Within r2SCAN+rVV10, CoPdBr5 (space group C2/c) is found to have a magnetic moment per formula unit of 0.00 μB.

PrRuGe2 (space group Cmcm) was studied in DFT (r2SCAN) (remark: 4f moments left out), where its net magnetic moment equals 0.00 μB per formula unit.

Ag2MnSiS3Se (space group Cm) was studied in DFT-PBEsol (remark: another spin order may be lower), where its magnetic moment per formula unit equals 5.00 μB.

Ti2Ga (space group P6_3/mmc) was studied in DFT (r2SCAN), where its magnetic moment equals 0.98 μB/formula unit.

monoclinic calcium carbide-III was studied in r2SCAN+rVV10, where its magnetic moment equals 0.00 μB/formula unit.

Ra2LaTaO6 (space group C2/m) was studied in DFT (r2SCAN), where its net moment equals 0.00 μB/formula unit.

Within DFT (r2SCAN), PbSn3O4 (space group P4/nmm) is found to have a total magnetic moment per formula unit of 0.00 μ_B.

Within DFT (r2SCAN), Ti10Ga3Sb3 (space group P-62m) is found to have a net moment of 0.00 μB/formula unit.